First-principles data

Calculations on Cr4FeNiS8 [F-43m, No. 216] with r2SCAN yield a real part ε_1 of the complex permittivity for 633 nm light of 8.2 and an imaginary dielectric function ε_2(633 nm) of 8.4.
Calculations on Y4Bi2AsP [P2/m] with r2SCAN+rVV10 yield a real part ε_1 of the complex permittivity for 633 nm light of 7.0 and an imaginary dielectric function ε_2(633 nm) of 9.4.
With r2SCAN, we obtain for InZn2As2 [P-3m1, No. 164] a real part ε_1 of the complex permittivity for 633 nm light of 11 and an imaginary dielectric function ε_2(633 nm) of 22.
With r2SCAN, we obtain for InSc4GeN2 [P-6m2, No. 187] a real part ε_1 of the complex permittivity for 633 nm light of -1.3 and an imaginary dielectric function ε_2(633 nm) of 12.
With r2SCAN, we obtain for IrY4Ge3 [Pmm2, No. 25] a real part ε_1 of the complex permittivity for 633 nm light of -0.49 and an imaginary dielectric function ε_2(633 nm) of 16.
With r2SCAN, we obtain for Sn4Cu3IrSr2 [P-4m2, No. 115] a real part ε_1 of the complex permittivity for 633 nm light of -8.0 and an imaginary dielectric function ε_2(633 nm) of 10.
With r2SCAN, we obtain for Ga2Rh4CoCr [P4/mmm, No. 123] a real part ε_1 of the complex permittivity for 633 nm light of 2.5 and an imaginary dielectric function ε_2(633 nm) of 26.
Calculations on Sn4Pd5Ba2 [Fmmm, No. 69] with r2SCAN yield a real part ε_1 of the complex permittivity for 633 nm light of -1.4 and an imaginary dielectric function ε_2(633 nm) of 11.